- monoclinic In₂TaO₅ [C2/c, no. 15]: DFT (r2SCAN) cell volume V (64 atoms) 847.4 Å³
- tetragonal Mn₂SbCl [P4mm, no. 99]: vdW-DF-cx conventional cell volume (Z = 1) 87.24 Å³, volume per atom 21.81 Å³
- orthorhombic OsN₂Br₂ [Fmm2, no. 42]: rev-vdW-DF2 cell volume (Z = 4) 442.4 Å³, volume per atom 22.12 Å³
- orthorhombic LiBaBr₃ [Ama2, no. 40]: r2SCAN+rVV10 conventional cell volume (20 atoms) 575.6 Å³
- monoclinic TaV₃Co₄Ge₄ [Cc, no. 9]: DFT (r2SCAN) cell volume V 619.4 Å³, number of formula units Z 4, volume per atom 12.90 Å³
- monoclinic Tl₂CaIrO₆ [P2₁/c, no. 14]: DFT (r2SCAN) unit cell volume 263.2 Å³, number of formula units Z 2
- orthorhombic Sr₂LaAu₃ [Cmmm, no. 65]: DFT (r2SCAN) unit cell volume 659.3 Å³, number of formula units Z 4
- monoclinic CaGeP₂O₈ [C2/m, no. 12]: SevenNet-0 (machine-learned potential) volume of the conventional unit cell (Z = 2) 288.3 Å³, volume per atom 12.01 Å³
- GaBi3Se3Te3 [Pm]: rVV10 unit cell volume 315.7 Å³, number of formula units Z 1
- orthorhombic LiNO₂ [Amm2, no. 38]: LAK cell volume 94.17 Å³, number of formula units Z 2, volume per atom 11.77 Å³
- tetragonal K₂Ag [I4/mcm, no. 140]: DFT (r2SCAN) unit cell volume 486.5 Å³, number of atoms in the cell 12
- triclinic Fe₂SBr₂ [P1̄, no. 2]: r2SCAN+rVV10 unit cell volume 893.2 Å³, number of formula units Z 8
- orthorhombic CdZn₂O₃ [Imm2, no. 44]: DFT (r2SCAN) cell volume 157.2 Å³, number of atoms in the cell 12
- CdZn7S5Se3 [P3m1]: DFT (r2SCAN) cell volume V 342.8 Å³, number of atoms in the cell 16
- orthorhombic BaCa₂Sb₂ [Cmc2₁, no. 36]: DFT (PBEsol) unit cell volume 701.6 Å³, number of atoms in the cell 20
- ScBiO4 [Cmmm]: PET-OMAD-S (machine-learned potential) volume of the conventional unit cell 154.4 Å³, number of atoms in the cell 12
- PtNiAl3 [P3m1]: DFT (PBE) unit cell volume 75.72 Å³, number of formula units Z 1
- monoclinic SnGe₃S₄ [Pm, no. 6]: rev-vdW-DF2 unit-cell volume (8 atoms) 174.8 Å³, volume per atom 21.85 Å³
- monoclinic Th₄GeSb₃ [P2/c, no. 13]: DFT (r2SCAN) unit-cell volume (16 atoms) 502.9 Å³
- orthorhombic CsRbNa₂Ti₂O₆ [Amm2, no. 38]: MACE-MPA-0 (machine-learned potential) unit-cell volume 385.3 Å³, number of formula units Z 2
- orthorhombic Ni₃Pd [Cmmm, no. 65]: EAM (force field) cell volume V 99.27 Å³, number of atoms in the cell 8, volume per atom 12.41 Å³
- tetragonal AlB₃N₄ [P4̄m2, no. 115]: GFN1-xTB (tight binding) conventional cell volume 57.43 Å³, number of atoms in the cell 8
- monoclinic Ca₂AgI₅ [C2/m, no. 12]: DFT (r2SCAN) unit-cell volume 1299 Å³, number of atoms in the cell 32, volume per atom 40.59 Å³
- MgSn2S3 [Immm]: DFT (PBEsol) unit cell volume (Z = 2) 262.8 Å³
- orthorhombic LuCoGaGe [Cmcm, no. 63]: DFT (r2SCAN) unit-cell volume (Z = 4) 271.4 Å³, volume per atom 16.96 Å³
- trigonal Al₄Se₃S [P3m1, no. 156]: PBE+D3(BJ) unit cell volume 189.6 Å³, number of formula units Z 1
- monoclinic C₆At₆ [P2₁/c, no. 14]: rVV10 volume of the conventional unit cell 642.0 Å³, number of formula units Z 2, volume per atom 26.75 Å³
- hexagonal PbSe [P6₃/mmc, no. 194]: DFT (r2SCAN) unit cell volume (Z = 2) 143.2 Å³
- monoclinic Ba₄RuAu [C2/m, no. 12]: MACE-MPA-0 (machine-learned potential) cell volume (Z = 2) 550.6 Å³
- trigonal Rh₅Co [P3̄m1, no. 164]: DFT (PBEsol) unit cell volume 78.52 Å³, number of formula units Z 1
- monoclinic HfZr₂TiN₄ [P2/m, no. 10]: DFT (PBE) unit cell volume 91.43 Å³, number of atoms in the cell 8, volume per atom 11.43 Å³
- tetragonal CrMnCuAu [I4̄m2, no. 119]: DFT (r2SCAN) unit cell volume 116.4 Å³, number of atoms in the cell 8